Calculations on GaAl2Se3 (C2/m) with r2SCAN+D4 yield a cell volume of 606.5 Å³, a number of atoms in the cell of 24 and a volume per atom of 25.27 Å³.
With DFT-LDA, we obtain for Cl (Cmce) (remark: doubtful: it relaxed to a cell whose proportions differ from the given one's by over 8%) a cell volume (8 atoms) of 179.2 Å³.